* O0.625Al0.25Si0.125 glass, Cr(Si) center, mean of the individual site values: HSE06 (remark: this method missed its lab check; a learned potential made the glass; HSE06 spreads holes too much in silica; only 1 of 6 sites gave a value) vertical trap level above the valence band edge for q = +1 → +2 -0.97 eV, EC − Et, vertical transition +1 → +2 6.54 eV
* amorphous WO3, Cl on O's site, mean over sites: HSE06 (remark: this method missed its lab check; a learned potential made the glass) vertical trap level above the valence band edge for q = 0 → +1 2.14 eV, EC − Et, vertical transition 0 → +1 1.61 eV
* Si0.4N0.4O0.2 glass, Zr(Si) center, mean of the individual site values: HSE06 (remark: this method missed its lab check in oxides; a learned potential made the glass) vertical trap level above the valence band edge for q = -1 → 0 2.17 eV, EC − Et, vertical transition -1 → 0 2.55 eV
* N-Si glass (42.9 at.% Si, balance N), Ge(Si) center, mean of the individual site values: HSE06 (remark: this method missed its lab check in oxides; a learned potential made the glass; only 2 of 6 sites gave a value) vertical trap level above the valence band edge for q = -2 → -1 0.87 eV, EC − Et, vertical transition -2 → -1 3.42 eV
* amorphous Zr2Al2O7, interstitial C, mean over sites: HSE06 (remark: this method missed its lab check; a learned potential made the glass; only 3 of 6 sites gave a value) vertical trap level above the valence band edge for q = +3 → +2 4.28 eV, EC − Et, vertical transition +3 → +2 0.92 eV, vertical trap level above the valence band edge for q = 0 → -1 5.09 eV, EC − Et, vertical transition 0 → -1 0.26 eV
* O0.6667Zr0.3333 glass, Fe(i) center, mean of the individual site values: HSE06 (remark: this method missed its lab check; a learned potential made the glass) vertical trap level above the valence band edge for q = +2 → +1 4.64 eV, EC − Et, vertical transition +2 → +1 0.62 eV, vertical trap level above the valence band edge for q = +1 → +2 2.54 eV, EC − Et, vertical transition +1 → +2 2.67 eV, vertical trap level above the valence band edge for q = 0 → +1 3.61 eV, EC − Et, vertical transition 0 → +1 1.65 eV
* amorphous TiO2, holes trapped by the film itself, mean over sites: HSE06 (remark: this method missed its lab check; a learned potential made the glass; only 1 of 6 sites gave a value) vertical trap level above the valence band edge for q = +2 → +1 4.04 eV, EC − Et, vertical transition +2 → +1 0.23 eV
* amorphous Ta2O5, Co on Ta's site, mean over sites: HSE06 (remark: this method missed its lab check; a learned potential made the glass) vertical trap level above the valence band edge for q = -3 → -2 1.57 eV, EC − Et, vertical transition -3 → -2 3.32 eV
* amorphous GeO2, Bi on Ge's site, mean over sites: HSE06 (remark: this method missed its lab check; a learned potential made the glass; only 2 of 6 sites gave a value) vertical trap level above the valence band edge for q = -2 → -1 3.45 eV, EC − Et, vertical transition -2 → -1 1.78 eV
* O0.6Ga0.4 glass, Mo(Ga) center, mean of the individual site values: HSE06 (remark: this method missed its lab check; a learned potential made the glass; often inside a band) vertical trap level above the valence band edge for q = +2 → +1 3.77 eV, EC − Et, vertical transition +2 → +1 -0.02 eV
* O0.625Al0.25Hf0.125 glass, Zr(Al) center, mean of the individual site values: HSE06 (remark: this method missed its lab check; a learned potential made the glass; only 1 of 6 sites gave a value) vertical trap level above the valence band edge for q = 0 → -1 5.79 eV, EC − Et, vertical transition 0 → -1 -0.28 eV
* amorphous Al2O3, Ge on Al's site, mean over sites: HSE06 (remark: this method missed its lab check; a learned potential made the glass) vertical trap level above the valence band edge for q = +1 → 0 5.47 eV, EC − Et, vertical transition +1 → 0 0.01 eV, vertical trap level above the valence band edge for q = 0 → +1 1.70 eV, EC − Et, vertical transition 0 → +1 3.76 eV, vertical trap level above the valence band edge for q = 0 → -1 5.26 eV, EC − Et, vertical transition 0 → -1 0.21 eV